According to r2SCAN, Sc2MnInC (space group P4/mmm) has a resistivity–mean free path product along the worst axis of 28.5 ×10⁻¹⁶ Ω m².
At the r2SCAN level, RuCrAs2 (space group Pmn21) shows a resistivity–mean free path product along the worst axis of 34.8 ×10⁻¹⁶ Ω m² and a transport spin polarization of 4 %.
At the r2SCAN level, Ga2RuPa (space group P21/m) shows a resistivity–mean free path product along the worst axis of 31.1 ×10⁻¹⁶ Ω m².
At the r2SCAN+U level, CrMnMg6O8 (space group P4/mmm) shows a resistivity–mean free path product along the worst axis of 754 ×10⁻¹⁶ Ω m² and a transport spin polarization of 100 %.
According to r2SCAN, SnCuTi (space group P63mc) has a resistivity–mean free path product along the worst axis of 73.0 ×10⁻¹⁶ Ω m².
At the r2SCAN level, SnIn2Au6 (space group C2/m) shows a resistivity–mean free path product along the worst axis of 17.3 ×10⁻¹⁶ Ω m².
At the r2SCAN level, PtFeW2 (space group P4/mmm) shows a resistivity–mean free path product along the worst axis of 15.5 ×10⁻¹⁶ Ω m².
According to r2SCAN, RuMg2Sc3 (space group P4/mmm) has a resistivity–mean free path product along the worst axis of 27.2 ×10⁻¹⁶ Ω m².
At the r2SCAN level, MoTaLa2N5 (space group P21) shows a resistivity–mean free path product along the worst axis of 264 ×10⁻¹⁶ Ω m².
According to r2SCAN, AuSc5Sb2 (space group Pbam) has a resistivity–mean free path product along the worst axis of 39.4 ×10⁻¹⁶ Ω m² and a transport spin polarization of -5 %.
At the r2SCAN level, MoTiSi (space group Pnma) shows a resistivity–mean free path product along the worst axis of 21.7 ×10⁻¹⁶ Ω m².
According to r2SCAN, IrZrMg (space group Pnma) has a resistivity–mean free path product along the worst axis of 21.1 ×10⁻¹⁶ Ω m².
According to r2SCAN, ZnNi7Ca2As3 (space group I-4m2) has a resistivity–mean free path product along the worst axis of 140 ×10⁻¹⁶ Ω m² and a transport spin polarization of 24 %.
At the r2SCAN level, IrLa6Ge2 (space group P-62m) shows a resistivity–mean free path product along the worst axis of 20.7 ×10⁻¹⁶ Ω m².
According to r2SCAN, CaAg6Al6 (space group Immm) has a resistivity–mean free path product along the worst axis of 20.2 ×10⁻¹⁶ Ω m².
At the r2SCAN level, PdRhLaGe2 (space group P4/nmm) shows a resistivity–mean free path product along the worst axis of 28.9 ×10⁻¹⁶ Ω m².